First-principles data

Calculations on KFe2Cl6 (P-1, no. 2) with r2SCAN+U+rVV10 yield a nearest-neighbour Fe–Cl distance of 2.21 Å and a nearest-neighbour K–Cl distance of 3.16 Å. With r2SCAN+U, we obtain for SrMn2O6 (P-31m, no. 162) a nearest-neighbour Mn–O distance of 1.85 Å and a nearest-neighbour Sr–O distance of 2.51 Å. With r2SCAN, we obtain for ScPd4Ga2Al (R-3m) a nearest-neighbour Pd–Al distance of 2.52 Å, a nearest-neighbour Pd–Ga distance of 2.62 Å and a nearest-neighbour Sc–Pd distance of 2.77 Å. With r2SCAN+rVV10, we obtain for YAsO3 (R-3, no. 148) a nearest-neighbour As–O distance of 1.79 Å and a nearest-neighbour Y–O distance of 2.16 Å. With r2SCAN+rVV10, we obtain for C16H21N3 (Cc, no. 9) a nearest-neighbour C–H distance of 1.08 Å and a nearest-neighbour C–N distance of 1.34 Å. Calculations on Nb4Ge2C (Pbam) with r2SCAN yield a nearest-neighbour Nb–C distance of 2.17 Å and a nearest-neighbour Nb–Ge distance of 2.67 Å. Calculations on Ac2TlIn (Fm-3m, no. 225) with r2SCAN yield a nearest-neighbour Ac–In distance of 3.57 Å and a nearest-neighbour Ac–Tl distance of 3.57 Å. Calculations on La5Sn3 (P63/mcm, no. 193) with r2SCAN yield a nearest-neighbour La–Sn distance of 3.27 Å. Calculations on Tl2InGaBr6 (R-3, no. 148) with r2SCAN+rVV10 yield a nearest-neighbour In–Br distance of 2.68 Å, a nearest-neighbour Ga–Br distance of 2.97 Å and a nearest-neighbour Tl–Br distance of 3.33 Å. Calculations on KAs2 (C2/m, no. 12) with r2SCAN+rVV10 yield a closest As–As contact distance of 2.44 Å and a nearest-neighbour K–As distance of 3.44 Å. With r2SCAN+rVV10, we obtain for VO(PO4) (P4/n, no. 85) a nearest-neighbour P–O distance of 1.53 Å and a nearest-neighbour V–O distance of 1.58 Å. Calculations on Nb2MoCo (P4/mmm) with r2SCAN yield a nearest-neighbour Nb–Co distance of 2.73 Å and a nearest-neighbour Nb–Mo distance of 2.73 Å. With r2SCAN, we obtain for BaN2 (C2/c, no. 15) a closest N–N contact distance of 1.23 Å and a nearest-neighbour Ba–N distance of 2.66 Å. With r2SCAN+rVV10, we obtain for KTlGeSe3 (C2/m, no. 12) a nearest-neighbour Ge–Se distance of 2.31 Å, a nearest-neighbour Tl–Se distance of 3.06 Å and a nearest-neighbour K–Se distance of 3.35 Å. Calculations on Pd2NiAl (Fm-3m, no. 225) with r2SCAN yield a nearest-neighbour Pd–Al distance of 2.59 Å and a nearest-neighbour Pd–Ni distance of 2.59 Å. Calculations on K2Zn2SbAs (P-6m2) with r2SCAN+rVV10 yield a nearest-neighbour Zn–As distance of 2.52 Å, a nearest-neighbour Zn–Sb distance of 2.52 Å and a nearest-neighbour K–Zn distance of 3.53 Å. Calculations on CaV2O6 (C2/m, no. 12) with r2SCAN yield a nearest-neighbour V–O distance of 1.62 Å and a nearest-neighbour Ca–O distance of 2.33 Å. With r2SCAN+rVV10, we obtain for C22H26N4O2S2 (P-1, no. 2) a nearest-neighbour H–N distance of 1.02 Å, a nearest-neighbour C–H distance of 1.08 Å, a nearest-neighbour C–O distance of 1.23 Å, a nearest-neighbour C–N distance of 1.33 Å, a closest C–C contact distance of 1.39 Å and a nearest-neighbour C–S distance of 1.68 Å. Calculations on Y4Ni3RuSi4 (P-4m2) with r2SCAN yield a nearest-neighbour Ni–Si distance of 2.35 Å, a nearest-neighbour Ru–Si distance of 2.40 Å, a nearest-neighbour Y–Ni distance of 2.89 Å and a nearest-neighbour Y–Si distance of 2.96 Å. With r2SCAN+rVV10, we obtain for Bi4InS7 (Cm, no. 8) a nearest-neighbour In–S distance of 2.61 Å and a nearest-neighbour Bi–S distance of 2.68 Å. Calculations on GaAsO4·H2O (C2/c) with r2SCAN yield a nearest-neighbour H–O distance of 1.01 Å, a nearest-neighbour As–O distance of 1.67 Å and a nearest-neighbour Ga–O distance of 1.89 Å. With r2SCAN, we obtain for YAu3Al (P21/m) a nearest-neighbour Au–Al distance of 2.54 Å and a nearest-neighbour Y–Au distance of 3.04 Å. Calculations on Mg4Pt3Ag (R-3m) with r2SCAN yield a nearest-neighbour Mg–Pt distance of 2.70 Å and a nearest-neighbour Mg–Ag distance of 2.77 Å. Calculations on Mn2FeF8 (I-42m) with r2SCAN+U yield a nearest-neighbour Fe–F distance of 1.88 Å and a nearest-neighbour Mn–F distance of 1.95 Å. With r2SCAN, we obtain for Pd3Se (Cmcm, no. 63) a nearest-neighbour Pd–Se distance of 2.41 Å. Calculations on K2AgAsBr6 (R-3) with r2SCAN+rVV10 yield a nearest-neighbour As–Br distance of 2.65 Å, a nearest-neighbour Ag–Br distance of 2.78 Å and a nearest-neighbour K–Br distance of 3.28 Å. With r2SCAN, we obtain for Li3TlMg4F12 (Im-3, no. 204) a nearest-neighbour Li–F distance of 2.00 Å, a nearest-neighbour Mg–F distance of 2.01 Å and a nearest-neighbour Tl–F distance of 2.76 Å. Calculations on SrPtZn2Sn (Imm2, no. 44) with r2SCAN yield a nearest-neighbour Pt–Zn distance of 2.50 Å, a nearest-neighbour Pt–Sn distance of 2.67 Å and a nearest-neighbour Sr–Zn distance of 3.36 Å. Calculations on Sr2InSbS5 (Cmc21) with r2SCAN+rVV10 yield a nearest-neighbour In–S distance of 2.42 Å, a nearest-neighbour Sb–S distance of 2.47 Å and a nearest-neighbour Sr–S distance of 3.01 Å. Calculations on Y2C (P-3m1, no. 164) with r2SCAN+rVV10 yield a nearest-neighbour Y–C distance of 2.48 Å. With r2SCAN, we obtain for RbWAsO6 (P312, no. 149) a nearest-neighbour As–O distance of 1.84 Å, a nearest-neighbour W–O distance of 1.92 Å and a nearest-neighbour Rb–O distance of 2.90 Å. With r2SCAN, we obtain for Y4RuIn (F-43m, no. 216) a nearest-neighbour Y–Ru distance of 2.77 Å, a closest In–In contact distance of 3.18 Å and a nearest-neighbour Y–In distance of 3.25 Å.